We ran r²SCAN on Tl4Y3Li [#166] and found that its real part of the relative permittivity at 633 nm is -6.5 and its imaginary part of the dielectric function at 633 nm is 23.